Within PBEsol+DMFT, PbPdI6 (R-3m, no. 166) ((0001)-plane biaxial strain: +1.5%, cell clamped out of plane) is found to have a Sommerfeld coefficient of 6.080 mJ/(mol K²).

HfTiSSe2Te (Pm) (+4.5% shear strain between [001] and [010]) was studied in PBEsol+DMFT (remark: doubtful: the cells may differ in a second way, such as a distortion that only some of them made, so their differences needn't come from the stated change), where its Sommerfeld coefficient equals 1.260 mJ/(mol K²).